First-principles data

Cr$_{2}$AlB$_{2}$ MAB phase | DFT (PBEsol) | unit-cell volume: 92.75 Å³ | number of formula units Z: 2 | volume per atom: 9.275 Å³
Co$_{2}$GeS$_{2}$Se in P2$_{1}$ | DFT (PBEsol) | unit-cell volume: 167.8 Å³ | number of atoms in the cell: 12